DFT results

Calculations on SrHgGeS4 (Ama2) with r²SCAN+rVV10 yield an E_f of -1.01 eV/atom.

Calculations on Ni2Cu3Al2 (C2/m) with AM05 (remark: doubtful: it includes the strain energy of another functional's geometry) yield an E_f of -0.32 eV/atom.

Calculations on VNi4S4 (I-42m) with GGA-PBEsol yield an E_f of -0.58 eV/atom.

Calculations on InPSe2S2 (P-1) with r²SCAN+rVV10 yield an E_f of -0.39 eV/atom.

Calculations on Cs2Na2PoTe (Imma) with SCAN+rVV10 (remark: doubtful: it includes the strain energy of another functional's geometry) yield an E_f of -1.09 eV/atom.

With r²SCAN, we obtain for CaSc3Zn4 (P4/mmm) an E_f of -0.33 eV/atom.

With r²SCAN, we obtain for BiAlO3 (P212121) an E_f of -2.27 eV/atom.

Calculations on IrNi3SiGe (P-6m2) with r²SCAN yield an E_f of -0.27 eV/atom.

With MACE-MPA-0 (machine-learned potential), we obtain for ordered Sn0.375Ge0.625S (Cm) (Cm order with 38% unlike pairs) an E_f of -0.27 eV/atom.

Calculations on PrCuCd (P-62m) with r²SCAN yield an E_f of -0.28 eV/atom.

With r²SCAN+rVV10, we obtain for ordered Ba0.5Sr0.5Cu (P-3m1) an E_f of -0.03 eV/atom.

With r²SCAN, we obtain for the random-alloy phase of Cu1−xRhx (x = 0.746) (Fm-3m) an E_f of 0.05 eV/atom.

With GGA-PBEsol, we obtain for Ga5N3Sb2 (R3m) an E_f of -0.23 eV/atom.

With BLYP, we obtain for L12 PdCu3 an E_f of -0.11 eV/atom.

Calculations on BaY2Si6 (R-3m) with HSE06 (remark: doubtful: it includes the strain energy of another functional's geometry) yield an E_f of -0.39 eV/atom.

Calculations on MgAu2F8 (P21/c) with r²SCAN+rVV10 yield an E_f of -1.93 eV/atom.

Calculations on CsRb3Tl2In2Te4 (Pm) with LDA yield an E_f of -0.61 eV/atom.

With r²SCAN+D3, we obtain for FeSO4 (Pnma) (remark: D3 may have made this false) an E_f of -1.50 eV/atom. As measured, FeSO4 (phase not stated) has a formation enthalpy of -928 kJ/mol (298 K).

With r²SCAN+rVV10, we obtain for InSnBr4Cl (C2/m) an E_f of -0.92 eV/atom.

With r²SCAN, we obtain for KCaBiF6 (P-6) an E_f of -3.26 eV/atom.

Calculations on Nb14VW (P4/mmm) with r²SCAN yield an E_f of 0.00 eV/atom.

With BEEF-vdW, we obtain for rock-salt AgCl an E_f of -0.59 eV/atom. In experiments on AgCl (Fm-3m), the formation enthalpy is -127 kJ/mol (298.15 K).

With revTPSS, we obtain for TiCoCuIr (F-43m) an E_f of -0.16 eV/atom.

Calculations on La3Cu2Al4 (C2/m) with r²SCAN yield an E_f of -0.37 eV/atom.

With r²SCAN0, we obtain for Y3InO6 (R-3) an E_f of -3.40 eV/atom.

With HSE06, we obtain for In4GeP2Te (I-42m) an E_f of -0.24 eV/atom.

Calculations on Cu2Cd2O5 (P42/m) with r²SCAN yield an E_f of -0.82 eV/atom.

Calculations on K2MgH2F2 (I4/mmm) with r²SCAN yield an E_f of -1.86 eV/atom.

Calculations on Sc4ZrN5 (I4/m) with r²SCAN yield an E_f of -2.17 eV/atom.

With r²SCAN-L, we obtain for MgZr2In (Fm-3m) an E_f of -0.12 eV/atom.

With r²SCAN, we obtain for LaNiPdP2 (P4/nmm) an E_f of -1.10 eV/atom.

Calculations on Ag2HgF4 (Imma) with r²SCAN yield an E_f of -1.29 eV/atom.